{"compound": "Sr2CdBr2Cl4", "space_group": "C2, monoclinic", "method": "r²SCAN+D3", "volume of the conventional unit cell (Z = 2) [Å³]": 531.5}